First-principles data

r2SCAN predicts that the Ta-Ru-Pt compound Ta₂Ru₃Pt₂ (C2/m) has a wavelength of the dip in R(λ) of 420 nm and a reflectance at the dip of 56 %.
r2SCAN gives the strontium copper rhodium oxide Sr₂CuRhO₆ (I4/m) a wavelength of the dip in R(λ) of 460 nm and a reflectance at the dip of 13 %.
r2SCAN gives half-Heusler ZrCoSn a wavelength of the dip in R(λ) of 510 nm and a reflectance at the dip of 43 %.
r2SCAN predicts that WPt4Cu (C2/m) has a wavelength of the dip in R(λ) of 500 nm and a reflectance at the dip of 59 %.
r2SCAN gives the yttrium nickel phosphide Y₁₂Ni₆P (Im3̄) a wavelength of the dip in R(λ) of 700 nm and a reflectance at the dip of 47 %.
r2SCAN predicts that the Y-Mg-Zn-Ga compound Y₃Mg₃Zn₂Ga (P6̄2m) has a wavelength of the dip in R(λ) of 400 nm and a reflectance at the dip of 51 %.
r2SCAN predicts that the Ca-La-Ga compound CaLaGa₄ (Immm) has a wavelength of the dip in R(λ) of 490 nm and a reflectance at the dip of 42 %.
r2SCAN predicts that the Ti-Nb-Fe compound Ti₂NbFe (P4/mmm) has a wavelength of the dip in R(λ) of 460 nm and a reflectance at the dip of 53 %.